Simulation summary

Formula & Symmetry & Method & Result \\
\hline
As1 Ca1 Pt1 & I4$_{1}$md, No. 109 & r²SCAN & d$_{NN}$(Pt–As) 2.43 Å; d$_{NN}$(Ca–As) 3.16 Å \\
Mo4 Si1 Zr9 & P6$_{3}$/mmc, No. 194 & r²SCAN & nearest-neighbour Mo–Mo distance 2.73 Å; d$_{NN}$(Zr–Si) 2.73 Å; d$_{NN}$(Zr–Mo) 2.92 Å \\
LaIn3Cl6 & P21/c & r²SCAN+rVV10 & d$_{NN}$(La–Cl) 2.77 Å; d$_{NN}$(In–Cl) 2.93 Å \\
K4 Ni1 O8 Pd3 & C2/m, No. 12 & r²SCAN+U & d$_{NN}$(Pd–O) 2.02 Å; d$_{NN}$(Ni–O) 2.08 Å; d$_{NN}$(K–O) 2.45 Å \\
Ag1 Co1 F6 In1 & P$\bar{3}$1c, No. 163 & r²SCAN+U & d$_{NN}$(Co–F) 2.05 Å; d$_{NN}$(In–F) 2.09 Å; d$_{NN}$(Ag–F) 2.46 Å \\
Ba3 Ga3 Mg1 & P6$_{3}$/mmc, No. 194 & r²SCAN & nearest-neighbour Ga–Ga distance 2.42 Å; d$_{NN}$(Ba–Ga) 3.32 Å; d$_{NN}$(Mg–Ga) 3.73 Å \\
Mg1 O10 Pa4 & I4/m, No. 87 & r²SCAN & d$_{NN}$(Pa–O) 2.29 Å; d$_{NN}$(Mg–O) 2.34 Å \\
Ag1 Ba2 O4 Sc1 & P4/mmm, No. 123 & r²SCAN & d$_{NN}$(Ag–O) 2.01 Å; d$_{NN}$(Sc–O) 2.06 Å; d$_{NN}$(Ba–O) 2.77 Å \\
Co8 Ga1 Y3 & R3m, No. 160 & r²SCAN & nearest-neighbour Co–Co distance 2.44 Å; d$_{NN}$(Co–Ga) 2.77 Å; d$_{NN}$(Y–Co) 2.79 Å \\
Bi1 P2 Sc6 Se3 & C2/m, No. 12 & r²SCAN & d$_{NN}$(Sc–P) 2.60 Å; d$_{NN}$(Sc–Se) 2.68 Å; d$_{NN}$(Sc–Bi) 2.86 Å \\
Fe1 K2 O3 & C2/c, No. 15 & r²SCAN+U & d$_{NN}$(Fe–O) 1.79 Å; d$_{NN}$(K–O) 2.66 Å \\
Cl9 Cr2 K1 Rb3 & P$\bar{3}$m1, No. 164 & r²SCAN+U+rVV10 & d$_{NN}$(Cr–Cl) 2.35 Å; d$_{NN}$(K–Cl) 2.91 Å; d$_{NN}$(Rb–Cl) 3.50 Å \\
Ba2 Ga6 Rh1 Ru1 & Immm, No. 71 & r²SCAN & d$_{NN}$(Rh–Ga) 2.40 Å; d$_{NN}$(Ru–Ga) 2.40 Å; d$_{NN}$(Ba–Ga) 3.42 Å \\
In1 Ru6 V5 & Immm, No. 71 & r²SCAN & d$_{NN}$(V–Ru) 2.55 Å; d$_{NN}$(Ru–In) 2.69 Å \\
Ni2 Si4 Zr3 & C2/m, No. 12 & r²SCAN & d$_{NN}$(Ni–Si) 2.22 Å; d$_{NN}$(Zr–Si) 2.73 Å \\
Bi2 Cl1 Rh1 S4 & C2/m, No. 12 & r²SCAN+rVV10 & d$_{NN}$(Rh–S) 2.41 Å; d$_{NN}$(Bi–S) 2.65 Å; d$_{NN}$(Bi–Cl) 3.02 Å \\